Computed values

Formula & Space group & Functional & Remark & Result \\
\hline
Cd$_{2}$Sn$_{2}$AsP$_{3}$ & C2 & r2SCAN+rVV10 & - & net moment 0.00 μB/formula unit \\
Lu2(CN2)3 & R32 & r2SCAN+rVV10 & - & magnetic moment 0.00 μB/formula unit \\
NiIrSi & Pnma & OFR2 & - & total spin moment per formula unit 0.00 μB \\
Ni$_{5}$Rh$_{4}$ & I4/mmm & DFT-r2SCAN & - & net moment per formula unit 8.23 μB \\
Gd$_{2}$B$_{3}$C$_{2}$ & Cmmm & PBEsol+SOC & other calculations of this phase find no net moment & magnetic moment per formula unit 14.04 μB \\
Ba$_{3}$Ga$_{2}$Ge$_{4}$ & Cmcm & DFT-r2SCAN & - & magnetic moment 0.00 μB per formula unit \\
CrNbCSi & R3m & DFT-PBEsol & - & total spin moment 0.41 μB per formula unit \\
TlAgCdTe$_{2}$ & I-4m2 & r2SCAN+rVV10 & - & total magnetic moment per formula unit 0.00 μB \\
LiTmNiSn & F-43m & MS0 & another spin order may be lower & total spin moment 1.93 μB/formula unit \\
TlAuUTe3 & P21/m & r2SCAN+rVV10 & - & total magnetic moment per formula unit 2.09 μB \\
TaSb$_{7}$Se$_{13}$ & R3m & r2SCAN+rVV10 & - & magnetic moment per formula unit 0.00 μB \\
FePt$_{2}$Ni & Pmmm & DFT-PBEsol & - & magnetic moment per formula unit 4.13 μB \\